With DFT-r2SCAN, we obtain for BaAuInGe₂ (space group I4mm, no. 107) a quadrupole coupling size (In) of 112 MHz, a highest NQR line (In) of 18.7 MHz, a field gradient Vzz (Ge) of -8.20 ×10²¹ V/m², a quadrupole coupling size (Ge) of 38.9 MHz and a highest NQR line (Ge) of 6.47 MHz.
Calculations on RbLiMoCl₆ (space group C2, no. 5) with r2SCAN+U+rVV10 yield a quadrupole coupling size (Li) of 0.033 MHz, a highest NQR line (Li) of 0.017 MHz, a field gradient Vzz (Mo) of -14.8 ×10²¹ V/m², a field gradient's asymmetry (Mo) of 0.04, a quadrupole coupling size (Mo) of 7.86 MHz and a highest NQR line (Mo) of 2.36 MHz.
With r2SCAN+rVV10, we obtain for BaBiSb (space group P2₁/m, no. 11) a quadrupole coupling size (Bi) of 921 MHz, a highest NQR line (Bi) of 153 MHz, a field gradient Vzz (Sb) of -46.8 ×10²¹ V/m², a field gradient's asymmetry (Sb) of 0.20, a quadrupole coupling size (Sb) of 615 MHz and a highest NQR line (Sb) of 183 MHz.
Calculations on V₄CrNi (space group P4/mmm, no. 123) with DFT-r2SCAN yield a quadrupole coupling size (Ni) of 2.19 MHz and a highest NQR line (Ni) of 1.12 MHz.
Calculations on NaInSeS (space group I2₁2₁2₁, no. 24) with r2SCAN+rVV10 yield a quadrupole coupling size (S) of 17.0 MHz and a highest NQR line (S) of 9.32 MHz.
With r2SCAN+rVV10, we obtain for La₄Bi₂AsN₂ (space group C2/m, no. 12) a quadrupole coupling size (As) of 29.7 MHz, a highest NQR line (As) of 16.3 MHz, a field gradient Vzz (N) of -1.22 ×10²¹ V/m², a field gradient's asymmetry (N) of 0.24, a quadrupole coupling size (N) of 0.605 MHz and a highest NQR line (N) of 0.491 MHz.
With DFT-r2SCAN, we obtain for ScZnGaGe (space group Pmmm, no. 47) a quadrupole coupling size (Zn) of 6.40 MHz, a highest NQR line (Zn) of 1.71 MHz, a field gradient Vzz (Ga) of 5.77 ×10²¹ V/m², a field gradient's asymmetry (Ga) of 1, a quadrupole coupling size (Ga) of 23.8 MHz and a highest NQR line (Ga) of 13.8 MHz.
With DFT-r2SCAN, we obtain for Cu₄GaGe (space group Cmcm, no. 63) a quadrupole coupling size (Ge) of 25.1 MHz and a highest NQR line (Ge) of 4.09 MHz.
Calculations on NaSrI₂Br (space group P2₁/m, no. 11) with r2SCAN+rVV10 yield a quadrupole coupling size (Sr) of 16.0 MHz, a highest NQR line (Sr) of 2.63 MHz, a field gradient Vzz (Br) of -2.63 ×10²¹ V/m², a field gradient's asymmetry (Br) of 0.28, a quadrupole coupling size (Br) of 19.7 MHz and a highest NQR line (Br) of 9.96 MHz.
Calculations on C₁₄H₁₆N₂O₆Zn (space group P2₁/c, no. 14) with r2SCAN+rVV10 yield a quadrupole coupling size (Zn) of 9.80 MHz and a highest NQR line (Zn) of 2.93 MHz.
Calculations on Mg₃Ni₂RhIn₃ (space group P6̄2m, no. 189) with DFT-r2SCAN yield a quadrupole coupling size (In) of 112 MHz and a highest NQR line (In) of 18.6 MHz.
Calculations on Sr₃OS₂ (space group C2/c, no. 15) with DFT-r2SCAN yield a quadrupole coupling size (S) of 2.36 MHz and a highest NQR line (S) of 1.20 MHz.